DFT (r2SCAN) gives Li₂MnNi₄Ga₃ (space group R3m) a density of 7.08 g/cm³, an energy above competing phases of 1 meV/atom, a cohesive energy of 3.71 eV/atom and a states at Fermi level of 0.37 per eV per atom.

DFT (r2SCAN) gives UTiO₄ (space group P2/c) a density of 7.98 g/cm³, an energy above competing phases of 22 meV/atom and a cohesive energy of 7.07 eV/atom.

DFT-PBE predicts that Sc₂TaReC₄ (space group Immm) has a density of 9.18 g/cm³, an energy above competing phases of 193 meV/atom, a cohesive energy of 7.26 eV/atom and a states at Fermi level of 0.27 per eV per atom.

DFT-PBE gives MgH₂P₂O₅ (space group Ama2) a density of 1.03 g/cm³ and a cohesive energy of 4.68 eV/atom.

r²SCAN+rVV10 predicts that LaYTe₃ (space group Pnma) has a density of 6.33 g/cm³, an energy above competing phases of -2 meV/atom and a cohesive energy of 5.00 eV/atom.

DFT (r2SCAN) predicts that Li2InGaSn2 (space group P-4m2) has a density of 5.13 g/cm³, a cohesive energy of 2.75 eV/atom and a states at Fermi level of 0.04 per eV per atom.

r²SCAN+rVV10 predicts that MgBiSb₂ (space group P4/mmm) has a density of 7.01 g/cm³, an energy above competing phases of 170 meV/atom, a cohesive energy of 2.53 eV/atom and a states at Fermi level of 0.39 per eV per atom.

DFT (r2SCAN) predicts that RbSn₂Ta₃O₁₀ (space group Amm2) has a density of 7.11 g/cm³ and a cohesive energy of 6.26 eV/atom.